First-principles data

Task: estimate the r2SCAN result for AlIr$_{3}$Y$_{2}$ (R$\bar{3}$m, no. 166).
Answer: N(E$_{F}$) with SOC 0.47 per eV per atom and cohesive energy with SOC 6.13 eV/atom

Q: What does r2SCAN give for Bi$_{2}$NiY (P4/nmm, no. 129)?
A: The N(E$_{F}$) with SOC is 0.55 per eV per atom.